Formula, Symmetry, Method, Result
CuAu-ordered GaAlAs2, -, DFT-PBEsol, cell volume 91.26 Å³; number of formula units Z 1
indium aluminum arsenide (In3Al2As5), C2/m, PET-MAD-S 1.6 (machine-learned potential), volume of the unit cell 420.2 Å³; number of formula units Z 2; volume per atom 21.01 Å³
tetragonal PbTiO3, P4mm, PET-OMat-S+D3(BJ) (machine-learned potential), conventional cell volume (5 atoms) 64.73 Å³
LiHoO2, R-3m, DFT (r2SCAN), "cell volume V (hexagonal axes, Z = 3) 144.1 Å³; volume per atom 12.01 Å³"
NbZrCN, R3m, DFT-PBEsol, "cell volume (hexagonal axes, 12 atoms) 137.7 Å³; volume per atom 11.47 Å³"
CrSBr, Pmmn, rev-vdW-DF2, volume of the unit cell 132.3 Å³; number of formula units Z 2
Tl, P6_3/mmc, vdW-DF3-opt2, unit cell volume 59.62 Å³; number of atoms in the cell 2
Ni3Sb2Se2, C2/m, DFT (r2SCAN), unit-cell volume (Z = 4) 513.2 Å³
GdTiO3Cl, C2/m, PBE+U, volume of the conventional unit cell 377.0 Å³; number of formula units Z 4
BaTi4O9, Pmmn, r2SCAN+rVV10, unit cell volume 345.8 Å³; number of formula units Z 2
cadmium mercury selenide (Cd4HgSe5), I-4m2, Stillinger-Weber (force field), cell volume V (20 atoms) 555.5 Å³; volume per atom 27.77 Å³
praseodymium gallium germanide (Pr3GaGe3), Imm2, DFT (r2SCAN), unit cell volume 343.6 Å³; number of atoms in the cell 14; volume per atom 24.54 Å³
IrAgNi2Al4, I4mm, DFT (r2SCAN), unit cell volume (16 atoms) 213.3 Å³
Pt-Ag compound PtAg2, P-3m1, DFT (r2SCAN), volume of the unit cell (6 atoms) 98.22 Å³
Rb2SnZn2Te4, C2/m, HISS, volume of the conventional unit cell 620.6 Å³; number of formula units Z 2
tin germanide (SnGe3), P3m1, MACE-MPA-0 (machine-learned potential), unit cell volume (4 atoms) 105.2 Å³